Calculated properties

formula & space group & functional & result \\
\hline
InZrPt₂ & Fm3̄m, No. 225 & r2SCAN & Im ε_inter at ħω = 3 eV 11; Im ε_inter at ħω = 5 eV 13 \\
AgF & P2₁/m, No. 11 & r2SCAN & Im ε_inter at ħω = 3 eV 2.0; Im ε_inter at ħω = 5 eV 2.2 \\
PtHfY & Pnma, No. 62 & r2SCAN & Im ε_inter at ħω = 0.5 eV 51; Im ε_inter at ħω = 0.75 eV 29; Im ε_inter at ħω = 1 eV 24; Im ε_inter at ħω = 1.25 eV 19; Im ε_inter at ħω = 1.5 eV 19; Im ε_inter at ħω = 2 eV 17 \\
Zn₂Ni₉Mn & P4/mmm, No. 123 & r2SCAN & Im ε_inter at ħω = 0.5 eV 49; Im ε_inter at ħω = 0.75 eV 55; Im ε_inter at ħω = 1 eV 47; Im ε_inter at ħω = 1.25 eV 31; Im ε_inter at ħω = 1.5 eV 25; Im ε_inter at ħω = 2 eV 20 \\
1T''-NbTe₂ & - & r²SCAN+rVV10 & Im ε_inter at ħω = 3 eV 11; Im ε_inter at ħω = 5 eV 9.5 \\
AuPtMg & Cm, No. 8 & r2SCAN & Im ε_inter at ħω = 0.5 eV 22; Im ε_inter at ħω = 0.75 eV 21; Im ε_inter at ħω = 1 eV 26; Im ε_inter at ħω = 1.25 eV 26; Im ε_inter at ħω = 1.5 eV 23; Im ε_inter at ħω = 2 eV 16 \\
Nb₂Ba₃S₇ & I4/mmm, No. 139 & r²SCAN+rVV10 & Im ε_inter at ħω = 3 eV 9.8; Im ε_inter at ħω = 5 eV 4.7 \\
Al₅Ni₂Ti₄ & P2/m, No. 10 & r2SCAN & Im ε_inter at ħω = 0.5 eV 71; Im ε_inter at ħω = 0.75 eV 52; Im ε_inter at ħω = 1 eV 36; Im ε_inter at ħω = 1.25 eV 36; Im ε_inter at ħω = 1.5 eV 32; Im ε_inter at ħω = 2 eV 24 \\
MoTiAs₄ & Cm, No. 8 & r2SCAN & Im ε_inter at ħω = 3 eV 22; Im ε_inter at ħω = 5 eV 16 \\
LuCa₂Se₃ & P3̄m1, No. 164 & r2SCAN & Im ε_inter at ħω = 0.5 eV 0.00; Im ε_inter at ħω = 0.75 eV 1.7; Im ε_inter at ħω = 1 eV 19; Im ε_inter at ħω = 1.25 eV 5.0; Im ε_inter at ħω = 1.5 eV 2.2; Im ε_inter at ħω = 2 eV 0.68 \\
AgCa₂SrN & P4/mmm, No. 123 & r²SCAN+rVV10 & Im ε_inter at ħω = 0.5 eV 29; Im ε_inter at ħω = 0.75 eV 7.7; Im ε_inter at ħω = 1 eV 3.9; Im ε_inter at ħω = 1.25 eV 2.4; Im ε_inter at ħω = 1.5 eV 2.3; Im ε_inter at ħω = 2 eV 3.3 \\
SnAg₃Ba₂Sb₄ & P4̄m2, No. 115 & r²SCAN+rVV10 & Im ε_inter at ħω = 3 eV 14; Im ε_inter at ħω = 5 eV 6.1 \\
Zr2FeRh & P4/mmm & r2SCAN & Im ε_inter at ħω = 3 eV 13; Im ε_inter at ħω = 5 eV 12 \\
NiMoSi & Pnma, No. 62 & r2SCAN & Im ε_inter at ħω = 3 eV 15; Im ε_inter at ħω = 5 eV 11 \\
Ga₄Rh₅Mn & P4/mmm, No. 123 & r2SCAN & Im ε_inter at ħω = 0.5 eV 27; Im ε_inter at ħω = 0.75 eV 26; Im ε_inter at ħω = 1 eV 27; Im ε_inter at ħω = 1.25 eV 24; Im ε_inter at ħω = 1.5 eV 21; Im ε_inter at ħω = 2 eV 20 \\
RbO₄ & Cmce, No. 64 & r2SCAN & Im ε_inter at ħω = 3 eV 0.00; Im ε_inter at ħω = 5 eV 0.01 \\
GaZnV & P4/nmm, No. 129 & r2SCAN & Im ε_inter at ħω = 3 eV 26; Im ε_inter at ħω = 5 eV 9.2 \\
Pt₃BBi & C2/m, No. 12 & r2SCAN & Im ε_inter at ħω = 0.5 eV 70; Im ε_inter at ħω = 0.75 eV 53; Im ε_inter at ħω = 1 eV 44; Im ε_inter at ħω = 1.25 eV 33; Im ε_inter at ħω = 1.5 eV 27; Im ε_inter at ħω = 2 eV 25 \\
Y4Ag2GaAl & R-3m & r2SCAN & Im ε_inter at ħω = 0.5 eV 39; Im ε_inter at ħω = 0.75 eV 42; Im ε_inter at ħω = 1 eV 19; Im ε_inter at ħω = 1.25 eV 23; Im ε_inter at ħω = 1.5 eV 23; Im ε_inter at ħω = 2 eV 15 \\
In₂Au₃Ag₂ & C2/m, No. 12 & r2SCAN & Im ε_inter at ħω = 0.5 eV 72; Im ε_inter at ħω = 0.75 eV 47; Im ε_inter at ħω = 1 eV 30; Im ε_inter at ħω = 1.25 eV 24; Im ε_inter at ħω = 1.5 eV 21; Im ε_inter at ħω = 2 eV 12 \\
SnIn₄Ag₃Ba₂ & P4̄m2, No. 115 & r2SCAN & Im ε_inter at ħω = 3 eV 11; Im ε_inter at ħω = 5 eV 5.0 \\
Al₃Ca & Pmmn, No. 59 & r2SCAN & Im ε_inter at ħω = 3 eV 15; Im ε_inter at ħω = 5 eV 3.8 \\
Ru₃TiHf₂ & P4/mmm, No. 123 & r2SCAN & Im ε_inter at ħω = 0.5 eV 19; Im ε_inter at ħω = 0.75 eV 27; Im ε_inter at ħω = 1 eV 23; Im ε_inter at ħω = 1.25 eV 21; Im ε_inter at ħω = 1.5 eV 20; Im ε_inter at ħω = 2 eV 28 \\
Ti2NbSi6 & C222 & r2SCAN & Im ε_inter at ħω = 3 eV 17; Im ε_inter at ħω = 5 eV 21 \\